Task: estimate the Boltzmann equation in the hybrid HSE06 result for RbInTe2 [I4/mcm] (temperature: 300).
Answer: Tr(κ$_{ph}$)/3 at room temperature at the HSE06 level 0.95 W/mK, smallest principal value of the HSE06 BTE lattice thermal conductivity tensor at room temperature 0.48 W/mK, HSE06 Boltzmann-transport lattice thermal conductivity anisotropy (highest/lowest direction) at room temperature 3.90, average fractional linewidth Γ/ω at room temperature from the HSE06 phonon BTE 3.00 % and coherence fraction κ$_C$/κ$_L$ at room temperature (HSE06, BTE) 7.74 %